Simulation summary

When orthorhombic AuZnIn₂ [Amm2] is calculated with r²SCAN, the EFG V_zz (Zn) is 4.77 ×10²¹ V/m², the electric field gradient asymmetry η at the zinc nucleus is 0.02, the abs(C_Q) for Zn is 14.1 MHz and the highest-frequency Zn NQR line is 4.22 MHz.
We ran r²SCAN on orthorhombic ZnP₂ [Pna2₁] and found that its K/G is 1.62, its longitudinal sound velocity v_L is 6.26 km/s, its sound velocity v_T (shear mode) is 3.64 km/s, its Debye sound velocity v_D is 4.04 km/s, its Debye temperature is 446 K and its lower limit of lattice thermal conductivity is 1.0 W m⁻¹ K⁻¹. Experiment gives ZnP2 (α, P41212) a Debye temperature of 465 K.
When tetragonal AgPtPd₂ [P4/mmm] (on the lattice of MgPtPd2) is calculated with r²SCAN, the basal-plane ρ_e-ph at 300 K is 6.805 μΩ-cm, the phonon contribution to the c-axis resistivity at 300 K is 5.793 μΩ-cm, the λ is 0.311 and the 300 K electron mean free path is 16.00 nm.
When BaLaIr2Ge6 [Amm2] is calculated with LDA, the formation enthalpy is -0.68 eV/atom.
We ran r2SCAN+U+rVV10 on monoclinic NaScCrCl₆ [C2/c] and found that its splitting between the top valence band and the next same-spin band is 0.00 eV and its depth of the opposite-spin valence-band top below the VBM is 2.29 eV.
We ran r²SCAN on trigonal silver fulminate (AgNCO) [R-3] (at 8 GPa) and found that its calculated energy band gap is 3.26 eV.
When a native barium interstitial in rhombohedral Ba₂SeS [R3̄m] is calculated with r2SCAN+rVV10 with HSE06 band edges (remark: further charges may be stable), the number of unpaired spins in charge state +2 is 0.00 and the number of unpaired spins in charge state +1 is 1.
When Co3RuSb8 [P2/m] is calculated with r²SCAN, the EFG V_zz (Ru) is 16.6 ×10²¹ V/m², the electric field gradient asymmetry η at the ruthenium nucleus is 0.68, the abs(C_Q) for Ru is 184 MHz and the highest-frequency Ru NQR line is 51.4 MHz.